DFT results

crystal  space group  method  result
sodium diselenide  P6₃/mmc, #194  r2SCAN  volume of the conventional unit cell (8 atoms) 202.2 Å³; volume per atom 25.27 Å³
Pb1 Pt1 Y1  P6̄2m, #189  r2SCAN  volume of the conventional unit cell 204.0 Å³; number of formula units Z 3
Ag1 Hg2 In1 S3 Se1  Cm, #8  r2SCAN  volume of the conventional unit cell 417.9 Å³; number of atoms in the cell 16
Hf1 O8 Ti2 Zr1  I4̄, #82  SevenNet-0+D3(BJ) (machine-learned potential)  volume of the conventional unit cell 256.2 Å³; number of atoms in the cell 24